Sc$_2$Zr$_3$Si$_3$ (space group P6$_3$/mcm)
functional: DFT (PBEsol)
total magnetic moment: 0.00 μB per formula unit

Cs$_2$MnFeAs$_2$ (space group P$\bar{4}$m2)
functional: r2SCAN+rVV10
remark: the magnetic order is undecided
total magnetic moment: 0.00 μB per formula unit

FeNi$_3$S$_4$ (space group P$\bar{4}$3m)
functional: r2SCAN meta-GGA
total magnetic moment: 0.33 μB per formula unit

CaPt$_2$Si (space group R$\bar{3}$m)
functional: r2SCAN meta-GGA
total magnetic moment: 0.00 μB per formula unit

Tl$_2$Sb$_2$Te (space group R$\bar{3}$m)
functional: r2SCAN+rVV10
total magnetic moment: 0.00 μB per formula unit

TaNb$_4$VN$_6$ (space group P4/mmm)
functional: WC
remark: another spin order may be lower
total magnetic moment: 1.00 μB per formula unit

CeCo3B2 (space group P6/mmm)
functional: r2SCAN meta-GGA
total magnetic moment: 0.01 μB per formula unit

BaMnAsBi (space group I4/mmm)
functional: DFT-LDA
total magnetic moment: 0.00 μB per formula unit

ZnTi$_4$Se$_8$I (space group R3m)
functional: r2SCAN+rVV10
remark: the magnetic order is undecided
total magnetic moment: 0.8 μB per formula unit

PON (space group P212121)
functional: r2SCAN meta-GGA
total magnetic moment: 0.00 μB per formula unit

Zr$_2$TiPd$_2$In$_3$ (space group Amm2)
functional: r2SCAN meta-GGA
total magnetic moment: 0.24 μB per formula unit

CaCdTe$_2$ (space group R$\bar{3}$m)
functional: r2SCAN+rVV10
total magnetic moment: 0.00 μB per formula unit

NaCrHf2F11 (space group P-1)
functional: r2SCAN+U
total magnetic moment: 4.00 μB per formula unit

Ni11O12 (space group P-3m1)
functional: r2SCAN meta-GGA
total magnetic moment: 0.00 μB per formula unit

WPd$_{12}$Sn$_3$ (space group P4/mmm)
functional: r2SCAN meta-GGA
total magnetic moment: 0.89 μB per formula unit

LaYMg (space group C2/m)
functional: r2SCAN meta-GGA
total magnetic moment: 0.38 μB per formula unit

Zn$_{15}$SnGe$_{16}$As$_8$P$_{24}$ (space group P1)
functional: r2SCANh
total magnetic moment: 0.00 μB per formula unit

La12Cu5Al (space group Immm)
functional: r2SCAN meta-GGA
total magnetic moment: 0.00 μB per formula unit

Sr$_5$CoP$_4$ (space group P$\bar{4}$m2)
functional: r2SCAN meta-GGA
total magnetic moment: 0.00 μB per formula unit

SrZnAl$_2$S$_5$ (space group P2$_1$/c)
functional: r2SCAN meta-GGA
total magnetic moment: 0.00 μB per formula unit

sodium hexafluorotantalate (NaTaF$_6$) (space group R$\bar{3}$)
functional: r2SCAN meta-GGA
total magnetic moment: 0.00 μB per formula unit

BaEuHgTe3 (space group Cmcm)
functional: r2SCAN+rVV10
total magnetic moment: 0.00 μB per formula unit

MgBe$_3$O$_4$ (space group P6$_3$mc)
functional: r2SCAN meta-GGA
total magnetic moment: 0.00 μB per formula unit

Gd2Ti2O7 (space group Fd-3m)
functional: r2SCAN+U
total magnetic moment: 0.00 μB per formula unit

PdHf$_2$O$_5$ (space group P2$_1$/c)
functional: r2SCAN meta-GGA
total magnetic moment: 0.00 μB per formula unit

SrHgS$_2$ (space group R$\bar{3}$m)
functional: r2SCAN meta-GGA
total magnetic moment: 0.00 μB per formula unit

Cr$_7$V$_5$O$_{24}$ (space group P1)
functional: r2SCAN+U
total magnetic moment: 19.00 μB per formula unit

KH$_2$SI (space group Pmma)
functional: rev-vdW-DF2
total magnetic moment: 0.00 μB per formula unit

Ca$_2$MnBiO$_6$ (space group C2/m)
functional: DFT-LDA
remark: not the ground state
total magnetic moment: 3.0 μB per formula unit

Fe2PtB2 (space group P4/mbm)
functional: EV93
remark: another spin order may be lower
total magnetic moment: 4.32 μB per formula unit

Rb$_2$ZnPd$_3$F$_{12}$ (space group C2/m)
functional: r2SCAN meta-GGA
total magnetic moment: 0.00 μB per formula unit

silicon monoselenide (SiSe) (space group Cmc2$_1$)
functional: vdW-DF-cx
total magnetic moment: 0.00 μB per formula unit